DFT results

## Nb2W (#139)
PET-OMAD-S (machine-learned potential) results
wavenumber of the lowest-lying optical phonon at the Brillouin zone centre (negative if imaginary): 157.1 1/cm
average linear thermal expansion coefficient at 300 K: 6.412 ppm/°C
Gruneisen gamma at 300 K: 1.530
Cp at 300 K: 71.79 J/(mol K)
absolute entropy at 298.15 K: 101.55 J/(mol K)

## NaNbSe2 (P63/mmc)
PET-OMAD-S (machine-learned potential) results
wavenumber of the lowest-lying optical phonon at the Brillouin zone centre (negative if imaginary): 39.18 1/cm
average linear thermal expansion coefficient at 300 K: 13.09 ppm/°C
linear thermal expansivity normal to the c-axis at 300 K: 7.348 ppm/°C
linear thermal expansion coefficient parallel to the c axis at 300 K: 24.57 ppm/°C
Gruneisen gamma at 300 K: 1.293
Cp at 300 K: 94.88 J/(mol K)

## A15 Nb3Rh
DFT (PBEsol) results
wavenumber of the lowest-lying optical phonon at the Brillouin zone centre (negative if imaginary): 108.0 1/cm
average linear thermal expansion coefficient at 300 K: 5.759 ppm/°C
Gruneisen gamma at 300 K: 1.571
Cp at 300 K: 97.68 J/(mol K)
absolute entropy at 298.15 K: 133.72 J/(mol K)

## Ba2CaS3 (P-3m1)
DFT (PBEsol) results
wavenumber of the lowest-lying optical phonon at the Brillouin zone centre (negative if imaginary): 68.82 1/cm
average linear thermal expansion coefficient at 300 K: 13.29 ppm/°C
linear thermal expansivity normal to the c-axis at 300 K: 13.54 ppm/°C
linear thermal expansion coefficient parallel to the c axis at 300 K: 12.79 ppm/°C
Gruneisen gamma at 300 K: 1.442
Cp at 300 K: 145.14 J/(mol K)

## YZrB4 (#191)
DFT (PBEsol) results
wavenumber of the lowest-lying optical phonon at the Brillouin zone centre (negative if imaginary): 196.8 1/cm
average linear thermal expansion coefficient at 300 K: 5.293 ppm/°C
linear thermal expansivity normal to the c-axis at 300 K: 4.546 ppm/°C
linear thermal expansion coefficient parallel to the c axis at 300 K: 6.785 ppm/°C
Gruneisen gamma at 300 K: 1.278
Cp at 300 K: 102.30 J/(mol K)

## C2GeSi7 (#44)
PET-OMAD-S (machine-learned potential) results
wavenumber of the lowest-lying optical phonon at the Brillouin zone centre (negative if imaginary): 98.50 1/cm
average linear thermal expansion coefficient at 300 K: 2.008 ppm/°C
Gruneisen gamma at 300 K: 0.356
Cp at 300 K: 188.5 J/(mol K)
absolute entropy at 298.15 K: 183.4 J/(mol K)

## SiO2 (I41/amd)
r2SCAN meta-GGA results
wavenumber of the lowest-lying optical phonon at the Brillouin zone centre (negative if imaginary): 355.3 1/cm
average linear thermal expansion coefficient at 300 K: 3.320 ppm/°C
Gruneisen gamma at 300 K: 0.919
Cp at 300 K: 42.12 J/(mol K)
absolute entropy at 298.15 K: 27.228 J/(mol K)
experiment: SiO2 (amorphous): linear thermal expansion coefficient 0.55 10⁻⁶/K (bulk); SiO2 (amorphous, vitreous silica): heat capacity 44.4 J/(mol K) (300 K); SiO2 (α-quartz, P3121): Grüneisen parameter 0.69 (single crystal, 298 K); SiO2 (β): standard entropy 10.06 cal/(mol K) (298 K)

## GaAl4As2Sb3 (#119)
DFT (PBEsol) results
wavenumber of the lowest-lying optical phonon at the Brillouin zone centre (negative if imaginary): 49.05 1/cm
average linear thermal expansion coefficient at 300 K: 3.539 ppm/°C
Gruneisen gamma at 300 K: 0.441
Cp at 300 K: 227.8 J/(mol K)
absolute entropy at 298.15 K: 332.3 J/(mol K)

## AlBN2 (#31)
r2SCAN meta-GGA results
wavenumber of the lowest-lying optical phonon at the Brillouin zone centre (negative if imaginary): 295.1 1/cm
average linear thermal expansion coefficient at 300 K: 3.470 ppm/°C
Gruneisen gamma at 300 K: 1.039
Cp at 300 K: 50.56 J/(mol K)
absolute entropy at 298.15 K: 29.656 J/(mol K)

## TaTiW2 (#225)
PET-OMAD-S (machine-learned potential) results
wavenumber of the lowest-lying optical phonon at the Brillouin zone centre (negative if imaginary): 108.8 1/cm
average linear thermal expansion coefficient at 300 K: 6.911 ppm/°C
Gruneisen gamma at 300 K: 1.740
Cp at 300 K: 95.92 J/(mol K)
absolute entropy at 298.15 K: 142.88 J/(mol K)

## MgCa2S3 (#71)
DFT (PBEsol) results
wavenumber of the lowest-lying optical phonon at the Brillouin zone centre (negative if imaginary): 105.0 1/cm
average linear thermal expansion coefficient at 300 K: 15.42 ppm/°C
Gruneisen gamma at 300 K: 1.663
Cp at 300 K: 140.58 J/(mol K)
absolute entropy at 298.15 K: 168.24 J/(mol K)

## In2SbBi (#122)
DFT (PBEsol) results
wavenumber of the lowest-lying optical phonon at the Brillouin zone centre (negative if imaginary): 25.60 1/cm
average linear thermal expansion coefficient at 300 K: 3.813 ppm/°C
Gruneisen gamma at 300 K: 0.401
Cp at 300 K: 97.40 J/(mol K)
absolute entropy at 298.15 K: 191.68 J/(mol K)